Calculated properties

Rh2FeGa in P4/mmm by r2SCAN => bulk modulus 216 GPa
Sc2S3 in P63/m, no. 176 by r2SCAN => bulk modulus 49 GPa